DFT results

compound; symmetry; system; functional; remark; result
orthorhombic SnMgSeBr2; #63; -; r²SCAN+rVV10; -; "ρ 4.63 g cm⁻³; energy relative to competing phases 41 meV/atom; cohesive energy 3.37 eV atom⁻¹"
B2 MgAg; Pm-3m; +1.6% biaxial strain in the (110) plane; optB88-vdW; doubtful; total energy per atom referenced to zero strain 4.073 meV/atom